Calculated properties

Crystal	Symmetry	Theory	Result
TaNbAs2O10	Amm2	r2SCAN+D3(BJ)	volume of the conventional unit cell (28 atoms) 409.3 Å³
L12 YPd₃	-	DFT-PBEsol	volume of the conventional unit cell 66.77 Å³; number of atoms in the cell 4
CrCoPt6	P4mm	DFT-r2SCAN	volume of the conventional unit cell (8 atoms) 117.3 Å³
Hf-Au-Ga compound HfAuGa	F-43m	DFT-r2SCAN	volume of the conventional unit cell 241.2 Å³; number of atoms in the cell 12
GeSn₄SeTe₄	I4mm	DFT-PBEsol	volume of the conventional unit cell 583.3 Å³; number of atoms in the cell 20
BaVAsO₆	P312	r2SCAN+D3(BJ)	volume of the conventional unit cell (Z = 1) 122.4 Å³
wurtzite SiGe	P63mc	SCAN	volume of the conventional unit cell 85.26 Å³; number of atoms in the cell 4
cobalt nickel titanium silicide (Co₆NiTi₂Si₂)	P3m1	DFT-PBEsol	volume of the conventional unit cell (Z = 1) 125.7 Å³; volume per atom 11.42 Å³
Al-Mo-W-Co compound Al₆MoWCo₄	I4/mmm	PET-OMat-S (machine-learned potential)	volume of the conventional unit cell (24 atoms) 308.3 Å³
sodium vanadium oxide (Na₃VO₄)	I-42m	DFT-r2SCAN	volume of the conventional unit cell (Z = 2) 235.5 Å³
SrSb₄Se₄	P-3m1	vdW-DF-cx	volume of the conventional unit cell 255.0 Å³; number of formula units Z 1
Pa-Pt-Cd compound PaPtCd	P-62m	DFT-r2SCAN	volume of the conventional unit cell (Z = 3) 193.7 Å³
Mg2C	Fm-3m	DFT-r2SCAN	volume of the conventional unit cell (Z = 4) 159.4 Å³
magnesium zinc selenide (MgZn₃Se₄)	P-43m	r2SCAN+SOC	volume of the conventional unit cell (8 atoms) 188.8 Å³
Sc-Ta-V-Re compound ScTaV₂Re₂	Imm2	optB88-vdW	volume of the conventional unit cell 193.7 Å³; number of formula units Z 2; volume per atom 16.14 Å³
barium bismuth telluride (Ba₄Bi₂Te)	I-42d	r2SCAN+rVV10	volume of the conventional unit cell (Z = 4) 1173 Å³
Zr₂TiS₄Se₂	Cm	r2SCAN+D3(BJ)	volume of the conventional unit cell (Z = 2) 404.5 Å³; volume per atom 22.47 Å³
Zr-Au-Ga compound ZrAuGa	P-6m2	DFT-r2SCAN	volume of the conventional unit cell (6 atoms) 111.1 Å³
tantalum chromium boride (Ta₂Cr₃B₄)	P2₁/c	DFT-r2SCAN	volume of the conventional unit cell 177.8 Å³; number of atoms in the cell 18; volume per atom 9.880 Å³
Pd-Au-Al compound PdAuAl	P-1	DFT-r2SCAN	volume of the conventional unit cell 92.94 Å³; number of formula units Z 2
tetragonal H₄NI	-	r2SCAN+D3(BJ)	volume of the conventional unit cell 158.5 Å³; number of atoms in the cell 12
Ba₃CoN₂O	P4/mmm	DFT-r2SCAN	volume of the conventional unit cell (Z = 1) 152.4 Å³
Sc2LiAgSe4	Ima2	MACE-MPA-0+D3(BJ) (machine-learned potential)	volume of the conventional unit cell (Z = 4) 660.9 Å³
magnesium scandium sulfide (Mg₃ScS₄)	Cmmm	DFT-r2SCAN	volume of the conventional unit cell 283.6 Å³; number of formula units Z 2; volume per atom 17.72 Å³